Computed values

- CsTmZnTe3 (space group Cmcm): vdW-DF3-opt2 unit cell volume (24 atoms) 830.4 Å³, volume per atom 34.60 Å³
- HgSnS2 (space group P-6m2): LDA unit cell volume (Z = 2) 224.8 Å³